Computed values

Calculations on Y₈BTe₄S₃ in No. 166 with r2SCAN+rVV10 yield a modulus of elasticity in shear of 51.2 GPa, an E-modulus of 126 GPa, a Poisson's coefficient ν of 0.23, a crystal density of 5.59 g cm⁻³, a bulk modulus −V(∂P/∂V) of 78.5 GPa and a universal anisotropy index A^U of 0.65.